DFT results

## B2PAs in P3m1
GGA-PBEsol results
cell volume: 50.30 Å³
number of atoms in the cell: 4

## LaTiAl2O6 in No. 121
MACE-MPA-0 (machine-learned potential) results
unit cell volume: 205.3 Å³
number of atoms in the cell: 20

## SrZrGe2O7 in C2
GGA-PBEsol results
unit cell volume: 305.2 Å³
number of formula units Z: 2
volume per atom: 13.87 Å³

## FeNiTe in No. 164
rVV10 results
unit-cell volume (Z = 2): 110.5 Å³